Calculations on Mo2C(010) on NiGe(001) with r2SCAN+rVV10 yield a work of separation of 3.35 J/m², a shortest distance across of 1.96 Å and a contact potential of -0.318 eV.

With r2SCAN+rVV10, we obtain for cubic CdSe(110) on InTaO4(110) a work of separation of 0.53 J/m², a shortest distance across of 2.22 Å and an interface dipole of -0.01 eV.

With r2SCAN+rVV10, we obtain for ScNi2(111) on CaO(100), fit 2 (remark: this method failed a lab check: work of separation) a work of separation of 1.14 J/m².

Calculations on Pmmn RuB2(110) on Fm-3m Al(110) with r2SCAN+rVV10 yield a work of separation of 2.82 J/m², a shortest distance across of 2.30 Å and a contact potential of 1.08 eV.

Calculations on R-3m AgScO2(0001) on P63/mmc BN(0001) with r2SCAN+rVV10 yield a work of separation of 0.59 J/m², a shortest distance across of 2.45 Å and an interface dipole of 0.62 eV.

Calculations on P63/mmc La(0001) on P213 PtAl(100) with r2SCAN+rVV10 yield a work of separation of 2.79 J/m², a shortest distance across of 2.92 Å and a contact potential of -1.16 eV.

Calculations on Zn(0001)/LiCl(001) (rock salt structure) with r2SCAN+rVV10 (remark: this method failed a lab check: a work of adhesion's change between two substrates) yield a work of separation of 0.28 J/m², a work of adhesion (at most twice the metal's surface energy) of 0.28 J/m² and a contact angle of 121 degrees.

With r2SCAN+rVV10, we obtain for CaSe(100) on CaS(100) a work of separation of 1.16 J/m², a shortest distance across of 2.87 Å and an interface dipole of 0.341 eV.

Calculations on SrMg2Sb2(10-11) on ZrSe3(001) with r2SCAN+rVV10 yield a work of separation of 0.531 J/m² and a shortest distance across of 2.69 Å.

With r2SCAN+rVV10, we obtain for Mo(110)/YSi(010) (CrB structure) a work of separation of 2.68 J/m², a work of adhesion (at most twice the metal's surface energy) of 2.68 J/m², a contact angle of 102 degrees and a spacing of 1.82 Å.

With r2SCAN+rVV10, we obtain for Pm-3m YAg(100) on P4/nmm SrHCl(001) (remark: this method failed a lab check: work of separation) a work of separation of 0.49 J/m².

With r2SCAN+rVV10, we obtain for Cr(110)/Mg-terminated MgB2(0001) (aluminium diboride structure) (remark: this method failed its lab check) a work of separation of 2.93 J/m², a work of adhesion (at most twice the metal's surface energy) of 2.93 J/m² and a contact angle of 94 degrees.

With r2SCAN+rVV10, we obtain for I4/mmm Sr3Ti2O7(001) on C2/m Sc2Si2O7(110) a work of separation of 1.03 J/m², a shortest distance across of 1.96 Å and an interface dipole of -3.02 eV.

Calculations on Te(10-10) on RbLuSe2(10-14) with r2SCAN+rVV10 yield a work of separation of 0.35 J/m², a shortest distance across of 2.95 Å and an interface dipole of 0.57 eV.

Calculations on W(110) on N-ended Ta2N(0001) (ε-Fe2N structure) with r2SCAN+rVV10 yield a work of separation of 4.11 J/m², a work of adhesion (at most twice the metal's surface energy) of 4.11 J/m², a contact angle of 87.1 degrees and a spacing of 1.36 Å.

With r2SCAN+rVV10, we obtain for hexagonal BN(0001) on Bi2Te3(0001) a work of separation of 0.28 J/m², a shortest distance across of 3.73 Å and an interface dipole of -0.19 eV.